DFT results

Ni5Ga4 [P-31m] / r2SCAN / net magnetic moment: 0.00 μB/formula unit
Rb2CuSb [Cmme] / HSEsol / magnetic moment per formula unit: 0.00 μB
MnRuF6 [R-3] / r2SCAN+U (remark: the magnetic order is undecided) / total magnetic moment: 3.00 μB per formula unit
Co3Ni4 [R3] / WC (remark: another spin order may be lower) / total spin moment: 7.43 μB per formula unit
Na3Sr2EuBiP2 [Amm2] / r2SCAN+rVV10 / net moment: 7.00 μB/formula unit
Ru2Pt3Ag3 [Pmm2] / r2SCAN (remark: another spin order may be lower) / total magnetic moment: 5.35 μB per formula unit
alpha-MnSO4 / AM05 (remark: in its own antiferromagnetic order) / total spin moment: 0.00 μB per formula unit
HfWS [P4/nmm] / r2SCAN+rVV10 / total magnetic moment: 0.00 μB per formula unit
MnSeO5 [C2/c] / PBE+U (remark: other calculations of this phase find no net moment) / net moment: 3.00 μB per formula unit
HgBeF4 [I4_1/a] / r2SCAN / total spin moment per formula unit: 0.00 μB
ThZnSi [P6_3/mmc] / r2SCAN / total spin moment: 0.00 μB/formula unit
SrIr2O6 [P-31m] / r2SCAN-L (remark: other calculations of this phase find no net moment) / total magnetic moment: 2.03 μB per formula unit
NbS3-I / HSE06+D3 / net magnetic moment per formula unit: 0.00 μB
HgCd(SH)SCl [P2_1/m] / HSE06+D3 / net moment: 0.00 μB/formula unit
Zn2HfTiN4 [Pmn2_1] / HSE06+D3 / total magnetic moment per formula unit: 0.00 μB
As4S3 [Pnma] / HSE06+D3 / magnetic moment: 0.00 μB per formula unit
Hf3Fe3GaGe2 [P-62m] / r2SCAN / magnetic moment: 0.00 μB/formula unit
Sn2Nb2O7 [Iba2] / r2SCAN / magnetic moment: 0.00 μB/formula unit
MnCd2 [Immm] / r2SCAN / total magnetic moment: 0.00 μB/formula unit
CoGe [Pnma] / r2SCAN / net moment: 0.00 μB per formula unit
NaCl-type MnTe / LDA (VWN) (remark: not the ground state) / net moment: 4.39 μB/formula unit
Li3AlCrN4 [P-42m] / r2SCAN / net moment: 0.00 μB/formula unit
AlTiVO4 [Imma] / r2SCAN / magnetic moment: 0.00 μB/formula unit
BaFeSb2 [P4/nmm] / PBE / net magnetic moment per formula unit: 0.00 μB